Hf4Ag3AuCu16 (space group No. 215)
functional: MACE-MPA-0 (machine-learned potential)
unit cell volume: 338.1 Å³
number of formula units Z: 1

Ca2Ti3O8 (space group No. 12)
functional: PET-OMat-S+D3(BJ) (machine-learned potential)
volume of the conventional unit cell (26 atoms): 320.5 Å³
volume per atom: 12.33 Å³

σ-Ni2P2O7 (space group P21/c)
functional: CHGNet 0.3.0 (machine-learned potential)
remark: not the ground state
cell volume V (22 atoms): 236.0 Å³
volume per atom: 10.73 Å³

TiPdGe (space group No. 187)
functional: OFR2
unit-cell volume: 45.40 Å³
number of atoms in the cell: 3
volume per atom: 15.13 Å³

FeAu2Sb (space group No. 139)
functional: HSE12s
remark: not the ground state; doubtful
volume of the conventional unit cell (8 atoms): 151.7 Å³

Ti2IrSi2 (space group C2/m)
functional: r2SCAN
cell volume: 298.5 Å³
number of atoms in the cell: 20
volume per atom: 14.92 Å³

CsRbLa2O4 (space group P-6m2)
functional: vdW-DF-cx
volume of the unit cell: 160.5 Å³
number of formula units Z: 1
volume per atom: 20.06 Å³

C15 TaV2
functional: PBEsol
cell volume (Z = 8): 350.5 Å³

V2AlC MAX phase
functional: r²SCAN-L
conventional cell volume: 94.72 Å³
number of atoms in the cell: 8

cubic RbCdF3
functional: PBE+D4
unit cell volume (Z = 1): 89.84 Å³

Ir3Co4 (space group No. 160)
functional: r2SCAN
remark: doubtful
unit cell volume (hexagonal axes, Z = 3): 265.1 Å³

PbSnSe2 (space group R-3m)
functional: LDA
volume of the unit cell (hexagonal axes, 12 atoms): 317.4 Å³
volume per atom: 26.45 Å³

IrCdIn (space group No. 47)
functional: r²SCAN+rVV10
unit cell volume (3 atoms): 62.85 Å³
volume per atom: 20.95 Å³

BaSe2 (space group I4/mcm)
functional: r2SCAN
unit cell volume (12 atoms): 381.0 Å³

chalcopyrite AgGaS2
functional: r²SCAN+rVV10
conventional cell volume: 339.7 Å³
number of atoms in the cell: 16

InAlPAs (space group No. 8)
functional: r2SCAN
unit-cell volume: 386.3 Å³
number of formula units Z: 4
volume per atom: 24.15 Å³

Ta4O7Cl5 (space group No. 65)
functional: r2SCAN
unit-cell volume (Z = 4): 1978 Å³
volume per atom: 30.90 Å³

Co2Zn3 (space group P4132)
functional: r2SCAN
cell volume V (20 atoms): 248.4 Å³
volume per atom: 12.42 Å³

Mg2Zn3S2Se3 (space group No. 44)
functional: r2SCAN
unit-cell volume: 454.3 Å³
number of atoms in the cell: 20
volume per atom: 22.71 Å³

RbVO3 (space group Pbcm)
functional: r2SCAN
conventional cell volume: 344.4 Å³
number of atoms in the cell: 20
volume per atom: 17.22 Å³

Ba4N2Cl (space group No. 166)
functional: r²SCAN+rVV10
conventional cell volume (hexagonal axes): 640.3 Å³
number of formula units Z: 3

Na4Si2Te5 (space group P-1)
functional: r²SCAN+rVV10
unit cell volume: 657.1 Å³
number of formula units Z: 2
volume per atom: 29.87 Å³

Cu2FeRh3O7 (space group No. 194)
functional: r²SCAN+U
volume of the unit cell (Z = 2): 298.2 Å³

HfTaNbAu (space group No. 216)
functional: OFR2
unit-cell volume: 287.5 Å³
number of formula units Z: 4